First-principles data

## silver (Ag), ε<sub>biax</sub> = +1.5% in the (001) plane, all other strains zero
DFT (r2SCAN) results
⟨v<sub>F</sub>⟩: 14.54 10⁵ m/s
direction-averaged ω<sub>p</sub>: 9.215 eV
bare in-plane plasma frequency ω<sub>p</sub>,ab: 9.213 eV
intraband plasma frequency ω<sub>p</sub> (E ∥ c): 9.218 eV
direction-averaged resistivity scaling figure of merit (ρ<sub>0λ</sub>): 8.645 10⁻¹⁶ Ω m²
basal-plane resistivity scaling figure of merit (ρ<sub>0λ</sub>): 8.644 10⁻¹⁶ Ω m²
expt.: unstrained Ag (Fm-3m): plasma energy 9.1 eV (Drude model parameter), plasma energy 9.02 eV (Drude fit to optical data), plasma energy 8.88 eV (Drude fit to reflectance)

## hcp La (space group P63/mmc)
WC results
remark: doubtful
⟨v<sub>F</sub>⟩: 2.917 10⁵ m/s

## MoWGe (space group P3m1)
DFT (PBEsol) results
⟨v<sub>F</sub>⟩: 3.026 10⁵ m/s
direction-averaged ω<sub>p</sub>: 3.978 eV
bare in-plane plasma frequency ω<sub>p</sub>,ab: 4.300 eV
intraband plasma frequency ω<sub>p</sub> (E ∥ c): 3.238 eV
direction-averaged resistivity scaling figure of merit (ρ<sub>0λ</sub>): 12.66 10⁻¹⁶ Ω m²
basal-plane resistivity scaling figure of merit (ρ<sub>0λ</sub>): 10.76 10⁻¹⁶ Ω m²

## cubic rhenium trioxide, (001) biaxial strain, ε = -1.2%
DFT (PBE) results
⟨v<sub>F</sub>⟩: 8.951 10⁵ m/s
elastic strain energy: 8.580 meV atom⁻¹
mean in-plane stress (negative in compression): -8.795 GPa

## magnesium germanium phosphide (MgGeP<sub>2</sub>) (space group P3m1)
DFT (PBEsol) results
⟨v<sub>F</sub>⟩: 2.685 10⁵ m/s

## AlCu<sub>2</sub>Ru (space group F-43m)
DFT (LDA) results
⟨v<sub>F</sub>⟩: 5.192 10⁵ m/s

## B2 AlIr, at 2.5 GPa
MS2 results
⟨v<sub>F</sub>⟩: 4.861 10⁵ m/s

## PtZn (space group Pm-3m)
revPBE results
remark: doubtful
⟨v<sub>F</sub>⟩: 6.333 10⁵ m/s

## ReW (space group Pm-3m)
DFT (LDA) results
remark: doubtful
⟨v<sub>F</sub>⟩: 6.071 10⁵ m/s

## NbTaC (space group P3m1)
WC results
remark: doubtful
⟨v<sub>F</sub>⟩: 3.209 10⁵ m/s

## Ru3Mo (space group Pm-3m)
DFT (r2SCAN) results
remark: doubtful
⟨v<sub>F</sub>⟩: 5.232 10⁵ m/s

## AgCuIrRu (space group P4mm)
DFT (PBE) results
remark: doubtful
⟨v<sub>F</sub>⟩: 4.042 10⁵ m/s

## CaGe (space group Cmcm)
DFT (PBEsol) results
remark: doubtful
⟨v<sub>F</sub>⟩: 3.823 10⁵ m/s

## L12 Pd<sub>3</sub>La
DFT (PBEsol) results
remark: doubtful
⟨v<sub>F</sub>⟩: 7.404 10⁵ m/s

## hcp rhenium, at 2.5 GPa
optB88-vdW results
remark: doubtful
⟨v<sub>F</sub>⟩: 5.106 10⁵ m/s

## B2 ruthenium aluminide
DFT (r2SCAN) results
remark: doubtful
⟨v<sub>F</sub>⟩: 5.746 10⁵ m/s